| crystal | space group | method | remark | formation energy [eV per atom] | observed |
|---|---|---|---|---|---|
| Nd2MgSnO6 | P21/c, monoclinic | r²SCAN | - | -3.04 | - |
| RhPt2Ag | P4/mmm, tetragonal | r²SCAN | - | -0.01 | - |
| Cs3Zr2I9 | P63/mmc | r²SCAN+rVV10 | - | -1.43 | - |
| Cu6Zn3Ge | P21/m, monoclinic | r²SCAN | - | -0.03 | - |
| AuHfTiO5 | P-1, triclinic | HSE06 | - | -2.50 | - |
| NbN (niobium(III) nitride) | R-3m, rhombohedral | PBEsol | - | -1.23 | NbN (phase not stated): formation enthalpy = -59 kcal/mol (298 K) |
| Sr2CAs2ClBr | Cm, monoclinic | HSE06 | - | -1.04 | - |
| Al3NP2 | P3m1, trigonal | PET-OMat-S+D3(BJ) (machine-learned potential) | - | -0.61 | - |
| Ba3SrTaNbO9 | P3m1, trigonal | r²SCAN | - | -3.23 | - |
| CoC4 | P-3m1 | r²SCAN+rVV10 | - | 0.17 | - |
| Sr3Ag2Au4 | C2/m, monoclinic | r²SCAN | - | -0.64 | - |
| InAl2BP4 | R3m, rhombohedral | HSE06 | doubtful: it includes the strain energy of another functional's geometry | -0.29 | - |
| Cs2AgH3 | C2/c, monoclinic | r²SCAN | - | -0.18 | - |
| GePb2SiC3Sn | P1, triclinic | r²SCAN | - | 0.79 | - |
| ordered Ga0.5Al0.5S | C2/c, monoclinic | r²SCAN | - | -0.83 | - |
| Zr6PtSi2 | P-62m, hexagonal | r²SCAN | - | -0.75 | - |
| NiAl5 | P-3m1 | PET-OMat-S (machine-learned potential) | - | -0.15 | - |
| CaRuFeP2 | I-4m2, tetragonal | TM | - | -0.84 | - |
| Sr4Cu3Au | Pmm2, orthorhombic | r²SCAN | - | -0.23 | - |
| Co3RuSi4 | R3, rhombohedral | r²SCAN | - | -0.50 | - |
| Mg5Rh6As6 | Im-3m, cubic | PBEsol | - | -0.63 | - |
| EuYRh2B2N2 | P4mm, tetragonal | r²SCAN | - | -1.19 | - |
| Mg4Pt2InSi | P-6m2, hexagonal | r²SCAN | - | -0.60 | - |
| Ba3P3O10Cl | Pca21, orthorhombic | HSE06 | - | -2.84 | - |
| Ag2H6P2IBr | Pm, monoclinic | PBEsol | - | -0.19 | - |
| Mn5VCl12 | C2/m, monoclinic | r²SCAN+U+rVV10 | - | -1.63 | - |
| Hg4SSeTe2 | P3m1, trigonal | r²SCAN | - | -0.19 | - |
| SrCoO2 | I-42d, tetragonal | r²SCAN+U | - | -2.07 | - |
| Ba3MgSi2O8 | P-3m1, trigonal | r²SCAN | - | -3.22 | - |
| K2TeI4 | I4/mmm | r²SCAN | - | -1.15 | - |
| AgAu7Al2 | I4/mmm, tetragonal | r²SCAN | - | -0.21 | - |
| Ba3Ho2P4S16 | Pbcn, orthorhombic | rVV10 | - | -1.23 | - |